Within LDA, Co (Fd3̄m, No. 227) is found to have a unit cell volume of 251.8 Å³ and a number of atoms in the cell of 24.
Within PBE, AlCu (R3̄m, No. 166) is found to have a unit cell volume (hexagonal axes, 6 atoms) of 83.12 Å³.
Within r2SCAN+D3(BJ)-ATM, Zr2TiAl (Fm-3m) is found to have a unit cell volume (Z = 4) of 318.2 Å³ and a volume per atom of 19.88 Å³.
Within GFN1-xTB (tight binding), SnPbGe2Si16 (Pm) is found to have a unit cell volume (20 atoms) of 468.5 Å³.
K2W6Se3S3 (P-3) was studied in r2SCAN+rVV10, where its unit cell volume equals 611.5 Å³ and its number of atoms in the cell equals 28.
TiPd₄ (I4/m, No. 87) was studied in EAM (force field), where its unit cell volume equals 155.2 Å³, its number of formula units Z equals 2 and its volume per atom equals 15.52 Å³.
Within r²SCAN, TiNi2Al (Fm-3m) is found to have a unit cell volume (16 atoms) of 199.9 Å³.
Li₂PtO₃ (C2/m, No. 12) was studied in SevenNet-0+D3(BJ) (machine-learned potential), where its unit cell volume equals 220.9 Å³ and its number of formula units Z equals 4.
Au₂IrWSe₆ (P3, No. 143) was studied in r2SCAN+rVV10, where its unit cell volume (Z = 4) equals 916.4 Å³.
BiSbI (Cm) was studied in LDA, where its unit cell volume (24 atoms) equals 820.9 Å³ and its volume per atom equals 34.21 Å³.
Kr (Fm3̄m, No. 225) was studied in rev-vdW-DF2, where its unit cell volume equals 182.2 Å³, its number of atoms in the cell equals 4 and its volume per atom equals 45.55 Å³.
Within r2SCAN+rVV10, Cs₂Au (I4/mmm, No. 139) is found to have a unit cell volume of 338.5 Å³ and a number of formula units Z of 2.
Within optB88-vdW, Ga₇P₅Sb₂ (R3m, No. 160) is found to have a unit cell volume (hexagonal axes, 42 atoms) of 991.2 Å³ and a volume per atom of 23.60 Å³.
Within PBEsol, CdZn₂S₂Se (I4̄m2, No. 119) is found to have a unit cell volume (12 atoms) of 264.6 Å³.
Within r²SCAN, La₂Ni₃IrSi₄ (P4mm, No. 99) is found to have a unit cell volume (Z = 1) of 165.9 Å³ and a volume per atom of 16.59 Å³.
Ba₂AlNbO₆ (Fm3̄m, No. 225) was studied in r²SCAN, where its unit cell volume equals 507.2 Å³ and its number of formula units Z equals 4.
Within PBEsol+D3, Cd₄SSeTe₂ (P4̄2m, No. 111) is found to have a unit cell volume of 235.4 Å³ and a number of formula units Z of 1.
Mn₂Co₃Ni₃ (P4mm, No. 99) was studied in PBE, where its unit cell volume equals 89.25 Å³ and its number of formula units Z equals 1.
Within PBE, anti-rutile Ti₂N is found to have a unit cell volume (Z = 2) of 74.66 Å³ and a volume per atom of 12.44 Å³.
AlNbO₂Se₂ (Cmmm, No. 65) was studied in PET-OMat-S (machine-learned potential), where its unit cell volume equals 191.0 Å³, its number of atoms in the cell equals 12 and its volume per atom equals 15.91 Å³.
Within r2SCAN+rVV10, BiIn₂Se₄I (Pnma, No. 62) is found to have a unit cell volume (Z = 4) of 945.6 Å³ and a volume per atom of 29.55 Å³.
Within r²SCAN, Ti₇NbN₈ (P6₃/mmc, No. 194) is found to have a unit cell volume of 307.8 Å³ and a number of formula units Z of 2.
C15 LuRh₂ (Fd3̄m, No. 227) was studied in PBEsol, where its unit cell volume (Z = 8) equals 400.8 Å³ and its volume per atom equals 16.70 Å³.
FePt₄PdAs (P4/mmm, No. 123) was studied in r²SCAN, where its unit cell volume equals 109.0 Å³, its number of atoms in the cell equals 7 and its volume per atom equals 15.57 Å³.